Computed values

1. CScY2Zn (space group #123): DFT (r2SCAN) intensity reflection coefficient at 450 nm 48 %, intensity reflection coefficient at 550 nm 42 %, intensity reflection coefficient at 633 nm 38 %, intensity reflection coefficient at 650 nm 40 %
2. PdPt4Rh3 (space group #139): DFT (r2SCAN) intensity reflection coefficient at 450 nm 73 %, intensity reflection coefficient at 550 nm 76 %, intensity reflection coefficient at 633 nm 77 %, intensity reflection coefficient at 650 nm 78 %
3. Hf2MnV3 (space group #166): DFT (r2SCAN) intensity reflection coefficient at 450 nm 56 %, intensity reflection coefficient at 550 nm 62 %, intensity reflection coefficient at 633 nm 65 %, intensity reflection coefficient at 650 nm 64 %
4. La2Ni (space group #63): DFT (r2SCAN) intensity reflection coefficient at 450 nm 56 %, intensity reflection coefficient at 550 nm 61 %, intensity reflection coefficient at 633 nm 62 %, intensity reflection coefficient at 650 nm 62 %
5. Ir2Mg3Y4 (space group #10): DFT (r2SCAN) intensity reflection coefficient at 450 nm 52 %, intensity reflection coefficient at 550 nm 56 %, intensity reflection coefficient at 633 nm 57 %, intensity reflection coefficient at 650 nm 57 %
6. AgAl2Au2La (space group #164): DFT (r2SCAN) intensity reflection coefficient at 450 nm 48 %, intensity reflection coefficient at 550 nm 51 %, intensity reflection coefficient at 633 nm 59 %, intensity reflection coefficient at 650 nm 61 %
7. Fe2GeSiY (space group #107): DFT (r2SCAN) intensity reflection coefficient at 450 nm 40 %, intensity reflection coefficient at 550 nm 46 %, intensity reflection coefficient at 633 nm 51 %, intensity reflection coefficient at 650 nm 52 %
8. AsBiP2Zr4 (space group #187): DFT (r2SCAN) intensity reflection coefficient at 450 nm 46 %, intensity reflection coefficient at 550 nm 51 %, intensity reflection coefficient at 633 nm 49 %, intensity reflection coefficient at 650 nm 49 %
9. Ba2Ge3Si4Sr3 (space group #189): DFT (r2SCAN) intensity reflection coefficient at 450 nm 47 %, intensity reflection coefficient at 550 nm 40 %, intensity reflection coefficient at 633 nm 34 %, intensity reflection coefficient at 650 nm 34 %
10. Ag3AuLa (space group #11): DFT (r2SCAN) intensity reflection coefficient at 450 nm 50 %, intensity reflection coefficient at 550 nm 56 %, intensity reflection coefficient at 633 nm 63 %, intensity reflection coefficient at 650 nm 64 %
11. PaPt5 (space group #216): DFT (r2SCAN) intensity reflection coefficient at 450 nm 63 %, intensity reflection coefficient at 550 nm 62 %, intensity reflection coefficient at 633 nm 66 %, intensity reflection coefficient at 650 nm 66 %
12. Cu3Ge4PtSr2 (space group #115): DFT (r2SCAN) intensity reflection coefficient at 450 nm 31 %, intensity reflection coefficient at 550 nm 59 %, intensity reflection coefficient at 633 nm 69 %, intensity reflection coefficient at 650 nm 70 %
13. N4Sc4Ti (space group #87): DFT (r2SCAN) intensity reflection coefficient at 450 nm 23 %, intensity reflection coefficient at 550 nm 25 %, intensity reflection coefficient at 633 nm 27 %, intensity reflection coefficient at 650 nm 31 %
14. CoMoTi2 (space group #123): DFT (r2SCAN) intensity reflection coefficient at 450 nm 58 %, intensity reflection coefficient at 550 nm 59 %, intensity reflection coefficient at 633 nm 58 %, intensity reflection coefficient at 650 nm 59 %
15. TiMnCoPt (space group F-43m): DFT (r2SCAN) intensity reflection coefficient at 450 nm 56 %, intensity reflection coefficient at 550 nm 57 %, intensity reflection coefficient at 633 nm 56 %, intensity reflection coefficient at 650 nm 55 %
16. Ta3IrAl2C (space group Fd-3m): DFT (r2SCAN) intensity reflection coefficient at 450 nm 50 %, intensity reflection coefficient at 550 nm 51 %, intensity reflection coefficient at 633 nm 54 %, intensity reflection coefficient at 650 nm 55 %
17. Co2Sn5 (space group #15): DFT (r2SCAN) intensity reflection coefficient at 450 nm 59 %, intensity reflection coefficient at 550 nm 58 %, intensity reflection coefficient at 633 nm 57 %, intensity reflection coefficient at 650 nm 56 %
18. RuSn4 (space group #139): DFT (r2SCAN) intensity reflection coefficient at 450 nm 53 %, intensity reflection coefficient at 550 nm 49 %, intensity reflection coefficient at 633 nm 47 %, intensity reflection coefficient at 650 nm 45 %
19. Ni2RhSe6 (space group #12): r2SCAN+rVV10 intensity reflection coefficient at 450 nm 53 %, intensity reflection coefficient at 550 nm 55 %, intensity reflection coefficient at 633 nm 61 %, intensity reflection coefficient at 650 nm 61 %
20. HfPtZr (space group #62): DFT (r2SCAN) intensity reflection coefficient at 450 nm 43 %, intensity reflection coefficient at 550 nm 48 %, intensity reflection coefficient at 633 nm 50 %, intensity reflection coefficient at 650 nm 49 %
21. Hf4Se8Sr (space group #166): r2SCAN+rVV10 intensity reflection coefficient at 450 nm 34 %, intensity reflection coefficient at 550 nm 32 %, intensity reflection coefficient at 633 nm 23 %, intensity reflection coefficient at 650 nm 22 %
22. S3Y4Zn (space group #139): DFT (r2SCAN) intensity reflection coefficient at 450 nm 34 %, intensity reflection coefficient at 550 nm 38 %, intensity reflection coefficient at 633 nm 46 %, intensity reflection coefficient at 650 nm 46 %
23. Mg4NiPd3 (space group #166): DFT (r2SCAN) intensity reflection coefficient at 450 nm 51 %, intensity reflection coefficient at 550 nm 66 %, intensity reflection coefficient at 633 nm 69 %, intensity reflection coefficient at 650 nm 69 %
24. Y5HfN6 (space group C2/m): DFT (r2SCAN) intensity reflection coefficient at 450 nm 25 %, intensity reflection coefficient at 550 nm 17 %, intensity reflection coefficient at 633 nm 10 %, intensity reflection coefficient at 650 nm 8 %
25. AgAl2Pd (space group #123): DFT (r2SCAN) intensity reflection coefficient at 450 nm 57 %, intensity reflection coefficient at 550 nm 58 %, intensity reflection coefficient at 633 nm 56 %, intensity reflection coefficient at 650 nm 55 %
26. F6GaLiYb (space group #163): DFT (r2SCAN) intensity reflection coefficient at 450 nm 5 %, intensity reflection coefficient at 550 nm 4 %, intensity reflection coefficient at 633 nm 2 %, intensity reflection coefficient at 650 nm 2 %
27. As2SSc4Se (space group #10): DFT (r2SCAN) intensity reflection coefficient at 450 nm 33 %, intensity reflection coefficient at 550 nm 28 %, intensity reflection coefficient at 633 nm 25 %, intensity reflection coefficient at 650 nm 25 %
28. Hf4ZnGaC2 (space group P-6m2): DFT (r2SCAN) intensity reflection coefficient at 450 nm 39 %, intensity reflection coefficient at 550 nm 37 %, intensity reflection coefficient at 633 nm 50 %, intensity reflection coefficient at 650 nm 51 %
29. Al3Cu (space group #86): DFT (r2SCAN) intensity reflection coefficient at 450 nm 82 %, intensity reflection coefficient at 550 nm 80 %, intensity reflection coefficient at 633 nm 79 %, intensity reflection coefficient at 650 nm 79 %
30. Ag4AlMg3 (space group #139): DFT (r2SCAN) intensity reflection coefficient at 450 nm 77 %, intensity reflection coefficient at 550 nm 68 %, intensity reflection coefficient at 633 nm 58 %, intensity reflection coefficient at 650 nm 57 %
31. Ag15GaIn4 (space group #123): DFT (r2SCAN) intensity reflection coefficient at 450 nm 68 %, intensity reflection coefficient at 550 nm 86 %, intensity reflection coefficient at 633 nm 87 %, intensity reflection coefficient at 650 nm 87 %
32. Al6PdSc2 (space group #164): DFT (r2SCAN) intensity reflection coefficient at 450 nm 54 %, intensity reflection coefficient at 550 nm 58 %, intensity reflection coefficient at 633 nm 59 %, intensity reflection coefficient at 650 nm 59 %